Computed values

AlGaSb2(110) contacted by Hf by r²SCAN with HSE06 band edges (remark: this method failed a lab check: a barrier's change between two contacts on one III–V crystal; this method failed a lab check: a barrier's change between two nitrides or other such compounds on Si or Ge) → barrier height ΦBn 0.351 eV, barrier height ΦBp 0.497 eV
Sn6Fe6Hf (10-11) surface (P6/mmm, hexagonal), 8.1 Å thick by PBEsol (remark: not the ground state) → magnetic moment 1.0 μB per atom
Hf3S4 (Cmmm, orthorhombic) by r2SCAN → ΔHf -1.6 eV atom⁻¹
Ti2Sr3O6 (I4/mmm, tetragonal) by r2SCAN → ρ 4.92 g cm⁻³, energy above the convex hull of competing phases 49 meV atom⁻¹, atomisation energy per atom 6.04 eV atom⁻¹, density of states at the Fermi energy 0.27 per eV per atom
TaSc5 (Amm2, orthorhombic) by r2SCAN → magnetic moment 0.2 μB per atom
Au3AsTe4 (Pmn21, orthorhombic) by r²SCAN+rVV10 → volume per atom 30 Å3/atom
TiPuRbBr6 (Cc, monoclinic) by HSE06 → computed band-gap energy 1.7 eV
SrGe2O5 (P-1, triclinic), conduction electrons by HSE06 + spin-orbit coupling → Seebeck coefficient S at T = 300 K and doping concentration 1e+18 cm⁻³ -357 μV/K, Seebeck coefficient S at T = 300 K and doping concentration 1e+19 cm⁻³ -172 μV/K, Seebeck coefficient S at T = 300 K and doping concentration 1e+20 cm⁻³ -49 μV/K
CaB4S7 (Pmn21, orthorhombic), B antisite on the S site, site multiplicity 4, Wyckoff letter b, coordinates 0.24, 0.84, 0.51 by r²SCAN with HSE06 band edges (remark: further charges may be stable) → ε(1−/1+) − Ev 1.14 eV, Ec − ε(1−/1+) 2.63 eV, ε(2−/1−) − Ev 3.01 eV, Ec − ε(2−/1−) 0.76 eV, ε(3−/2−) − Ev 3.73 eV, Ec − ε(3−/2−) 0.04 eV
HfMg2O4 (C2/m, monoclinic) by Boltzmann equation in r²SCAN → off-diagonal share of the lattice thermal conductivity at 300 K from r2SCAN Boltzmann transport 2.25 %, highest-to-lowest directional ratio of lattice thermal conductivity κl at 300 K obtained by solving the BTE with r2SCAN force constants 1.92, 300 K lattice thermal conductivity (LTC) in the lowest-κ direction from r2SCAN Boltzmann transport calculations 8.99 W/m·K, mean phonon Γ/ω at 300 K (r2SCAN BTE) 1.93 %, lattice thermal conductivity (κxx + κyy + κzz)/3 at 300 K in r2SCAN 13.5 W/m·K
Cu3Ni4Ge (Pmma, orthorhombic) by r2SCAN → principal EFG component Vzz at the Ge site -3.13 ×10²¹ V/m², asymmetry parameter of the electric field gradient at Ge 0.18, magnitude of the Ge quadrupole coupling constant 14.8 MHz, frequency of the uppermost Ge NQR line 2.47 MHz
Sr2NpO6H (P1, triclinic) by HSE06 → computed minimum direct band gap 3.11 eV, computed Eg (with SOC) 2.73 eV, computed minimum direct band gap with spin-orbit coupling 2.78 eV
NiAs-type SnCu (P63/mmc) by PBEsol → elastic Debye temperature θD 274.9 K
stannite SnHgCu2Te4 by r²SCAN+rVV10 → directionally averaged linear thermal expansion coefficient αL at 1000 K 10.0 10⁻⁶/K, directionally averaged linear thermal expansion coefficient αL at 1300 K 10.1 10⁻⁶/K
a-Zr0.5Bi0.39Nb0.11Ox by r²SCAN+rVV10 (remark: a learned potential made the glass) → mass density 6.74 g cm⁻³
Al2Ca3O6 (I4/mmm, tetragonal) by rigid-ion Morse (force field) → C44 64.21 GPa, Poisson's ratio νH in the Hill approximation 0.362
ZrCe2Rb2Se6 (C2/m, monoclinic) by r²SCAN+rVV10 → energy above the convex hull 24 meV atom⁻¹, atomisation energy per atom 4.83 eV atom⁻¹, ρ 4.60 g cm⁻³
Mo7Ta (P4/mmm, tetragonal) by PET-MAD-S 1.6 (machine-learned potential) → bulk modulus B 175 GPa
Al(111) [Fm-3m]/Ba5Ta4O15(0001) [P-3m1] interface by r²SCAN+rVV10 → shortest interatomic distance across the interface 1.91 Å, interface dipole potential 2.26 eV
SnIrRhHf (F-43m, cubic) by r2SCAN → ΔHf -0.7 eV atom⁻¹
GaYBa2S5 (P-1, triclinic), conduction electrons by HSE06 + spin-orbit coupling → Seebeck coefficient S at T = 900 K and doping concentration 1e+18 cm⁻³ -577 μV/K, Seebeck coefficient S at T = 900 K and doping concentration 1e+19 cm⁻³ -380 μV/K, Seebeck coefficient S at T = 900 K and doping concentration 1e+20 cm⁻³ -191 μV/K
InS (P63/mmc, hexagonal), start: r²SCAN by G0W0 from r²SCAN → smallest direct quasiparticle gap from G0W0 on top of r2SCAN 1.94 eV, difference between the direct and fundamental band gaps (G0W0 from r2SCAN) 0.00 eV [measured: InS (β, orthorhombic): smallest direct gap = 2.58 eV]
Sn2GeS3Se3 (P3m1, trigonal) by HSE06+D3(BJ) → volume per atom 22 Å3/atom
TiRb2F6 (P63mc, hexagonal) by r2SCAN → ratio of bulk modulus to shear modulus 2.04, longitudinal speed of sound 3.32 km s⁻¹, transverse speed of sound 1.81 km s⁻¹, Debye velocity 2.02 km s⁻¹, Debye temperature TD 235 K, glass limit of κ_lat 0.59 W/m·K